Calculated properties

Formula	Space group	Functional	Remark	Result
Cs5Co2F12	P4/m	r2SCAN+U	-	volume of the unit cell (19 atoms) 392.7 Å³; volume per atom 20.67 Å³
Be₂GaPN₄	Pnma	r2SCAN meta-GGA	-	volume of the unit cell (32 atoms) 277.8 Å³
Co-Al compound CoAl₄	R3̄m	HSE06 hybrid DFT	doubtful: the run may have ended in a false, metastable or unconverged electronic or spin state	volume of the unit cell (hexagonal axes) 222.7 Å³; number of formula units Z 3
copper chloride CuCl	P4₂/ncm	r2SCAN meta-GGA	-	volume of the unit cell (8 atoms) 180.2 Å³; volume per atom 22.52 Å³
SrMgAg2Al2	C2/m	r2SCAN+D4	-	volume of the unit cell 266.5 Å³; number of formula units Z 2
YSeF	Pnma	r2SCAN meta-GGA	doubtful	volume of the unit cell (Z = 4) 262.9 Å³; volume per atom 21.91 Å³
KNaO	F-43m	DFT (PBEsol)	-	volume of the unit cell (12 atoms) 215.9 Å³; volume per atom 17.99 Å³
InGa4P2N2Sb	Cm	DFT (PBEsol)	-	volume of the unit cell (Z = 2) 368.0 Å³
KCN	P6₃mc	r2SCAN meta-GGA	-	volume of the unit cell 185.5 Å³; number of formula units Z 2
Ta-Co-Al compound TaCo₅Al₄	P4/mmm	r2SCAN meta-GGA	-	volume of the unit cell (Z = 1) 117.5 Å³
Au-Al compound Au₂Al	Fm3̄m	r2SCAN-L	-	volume of the unit cell (Z = 4) 224.9 Å³
Hf₂GeSiO₈	Imm2	revTPSS	-	volume of the unit cell 256.7 Å³; number of atoms in the cell 24; volume per atom 10.70 Å³
Zn2GeO4	R-3	r2SCAN meta-GGA	-	volume of the unit cell (hexagonal axes) 1673 Å³; number of formula units Z 18
Mg-Pt-Al compound MgPt₂Al	P4/mmm	r2SCAN meta-GGA	-	volume of the unit cell (Z = 1) 59.89 Å³
β′-CuZn	-	DFT (PBE)	-	volume of the unit cell 26.11 Å³; number of atoms in the cell 2
Rh-Ir-Al compound RhIrAl₂	P4/mmm	r2SCAN meta-GGA	-	volume of the unit cell 53.20 Å³; number of atoms in the cell 4